DFT results

CAM-B3LYP gives orthorhombic SiS2 (space group Ibam) a calculated E$_{g}$ (direct) of 7.274 eV. DD-r2SCANH with spin-orbit coupling gives PbTi$_{2}$O$_{6}$ (space group Pbcn) a minimum direct energy gap less the fundamental gap with the dielectric-dependent hybrid DD-r²SCANH of 0.09 eV.